First-principles data

| crystal | space group | functional | Drude plasma frequency [eV] | √⟨v_F²⟩ [×10⁵ m/s] | bulk resistivity × electron mean free path [×10⁻¹⁶ Ω m²] | smallest principal plasma frequency [eV] | max. plasma freq. [eV] | resistivity × MFP along the best axis [×10⁻¹⁶ Ω m²] |
|---|---|---|---|---|---|---|---|---|
| orthorhombic Sc-Ni-Ag compound Sc3NiAg | Fmmm | r2SCAN | 2.89 | 2.74 | 18.0 | 2.21 | 3.84 | 11.7 |
| HfNiAl2 | P4/mmm | r2SCAN | 5.11 | 6.28 | 12.2 | 4.82 | 5.25 | 11.1 |
| tetragonal Ca-Au-Ga-Al compound CaAu2GaAl | I-4m2 | r2SCAN | 6.16 | 8.00 | 10.9 | 5.25 | 6.57 | 9.61 |
| HfZr2NbN | P4/mmm | r2SCAN | 4.63 | 5.10 | 11.8 | 4.58 | 4.74 | 11.3 |
| Sr5Pa5O18 | P-1 | r2SCAN | 0.50 | 0.76 | 163 | 0.27 | 0.74 | 83.2 |
| tetragonal LaRu2GeAs | I4mm | r2SCAN | 3.90 | 4.76 | 17.2 | 3.06 | 5.17 | 10.4 |
| Y3Rh3Ga8 | Immm | r2SCAN | 3.05 | 3.49 | 20.7 | 2.27 | 3.49 | 16.7 |
| orthorhombic Ag-Ga-Al compound AgGa6Al3 | Cmc2_1 | r2SCAN | 4.12 | 6.32 | 20.5 | 3.25 | 4.93 | 15.3 |
| monoclinic scandium chromium nickel carbide (Sc2Cr4Ni3C3) | C2/c | r2SCAN | 1.95 | 1.63 | 23.0 | 1.36 | 2.25 | 18.5 |
| rhombohedral Cu-Ga compound Cu18Ga | R-3 | r2SCAN | 7.39 | 9.24 | 8.67 | 7.03 | 7.57 | 8.36 |
| monoclinic La-Ag-Al compound La2Ag2Al3 | C2/m | r2SCAN | 3.30 | 4.18 | 19.8 | 2.98 | 3.74 | 16.1 |
| PuNiC2 | Amm2 | r2SCAN | 0.95 | 1.09 | 65.7 | 0.78 | 1.03 | 58.6 |